First-principles data

crystal & symmetry & theory & result \\
\hline
Tl$_8$Br$_4$Cl$_3$F & C2/m & r2SCAN+rVV10 & unit cell volume (Z = 2) 1038 Å³ \\
CsNd$_3$Se$_4$ & P6$_3$/mmc & r2SCAN+rVV10 & unit cell volume 480.0 Å³; number of formula units Z 2 \\
AlN & P$\bar{6}$m2 & r2SCAN+rVV10 & unit cell volume 47.40 Å³; number of formula units Z 2; volume per atom 11.85 Å³ \\
BaCa$_2$Sn$_3$ & Cmcm & r2SCAN & unit cell volume (Z = 4) 802.1 Å³ \\
Ni$_3$Hg$_2$Ga$_2$ & I4/mmm & r2SCAN & unit cell volume 201.7 Å³; number of formula units Z 2 \\
CoPt$_2$Te$_6$ & P$\bar{3}$1m & r2SCAN+rVV10 & unit cell volume 217.3 Å³; number of atoms in the cell 9 \\
Lu5N4 & R-3m & HSE06+D3(BJ) & unit cell volume (hexagonal axes) 397.1 Å³; number of formula units Z 3 \\
BaLuP2O8 & P-3m1 & r2SCAN+D4 & unit cell volume (Z = 1) 186.1 Å³ \\
CaSi2 & P4332 & PET-OMat-S (machine-learned potential) & unit cell volume 259.7 Å³; number of formula units Z 4; volume per atom 21.64 Å³ \\
InTiF$_5$ & Imm2 & PBEsol & unit cell volume (Z = 2) 263.3 Å³ \\
HfRh$_2$Pd & P4/mmm & PBEsol & unit cell volume 59.93 Å³; number of atoms in the cell 4; volume per atom 14.98 Å³ \\
Mg$_2$PdAgSnSb & Pmm2 & r2SCAN+rVV10 & unit cell volume (Z = 1) 129.2 Å³ \\